First-principles data

PET-OMAD-S (machine-learned potential) predicts that cubic Ta3Pt [Pm-3n, no. 223] has a lowest optical phonon at the zone centre (negative if imaginary) of 95.44 cm⁻¹, a mean linear thermal expansion coefficient at 300 K of 6.590 10⁻⁶/K, a mean Grüneisen parameter at 300 K of 1.870, a heat capacity at constant pressure at 300 K of 97.76 J/(mol K) and an entropy at 298.15 K of 158.48 J/(mol K).

r2SCAN gives tetragonal LaSeF a lowest optical phonon at the zone centre (negative if imaginary) of 82.98 cm⁻¹, a mean linear thermal expansion coefficient at 300 K of 14.56 10⁻⁶/K, a thermal expansion coefficient across the c axis at 300 K of 15.27 10⁻⁶/K, a thermal expansion coefficient along the c axis at 300 K of 13.15 10⁻⁶/K, a mean Grüneisen parameter at 300 K of 2.034 and a heat capacity at constant pressure at 300 K of 72.45 J/(mol K).

PET-OMAD-S (machine-learned potential) predicts that Al5P3Sb2 [I-4m2] has a lowest optical phonon at the zone centre (negative if imaginary) of 56.20 cm⁻¹, a mean linear thermal expansion coefficient at 300 K of 2.405 10⁻⁶/K, a mean Grüneisen parameter at 300 K of 0.324, a heat capacity at constant pressure at 300 K of 217.1 J/(mol K) and an entropy at 298.15 K of 273.5 J/(mol K).

r2SCAN gives orthorhombic Mg3S2Se [Immm, no. 71] a lowest optical phonon at the zone centre (negative if imaginary) of 126.3 cm⁻¹, a mean linear thermal expansion coefficient at 300 K of 15.73 10⁻⁶/K, a mean Grüneisen parameter at 300 K of 1.740, a heat capacity at constant pressure at 300 K of 140.40 J/(mol K) and an entropy at 298.15 K of 165.90 J/(mol K).